VRuRh6 in P4/mmm | DFT (r2SCAN) | main component V_zz of the EFG tensor at V: -0.63 ×10²¹ V/m² | η of the EFG at V: 0.00 | absolute value of the nuclear quadrupole coupling constant of vanadium: 0.790 MHz | highest NQR transition frequency for V: 0.169 MHz | main component V_zz of the EFG tensor at Ru: 1.01 ×10²¹ V/m² | η of the EFG at Ru: 0.00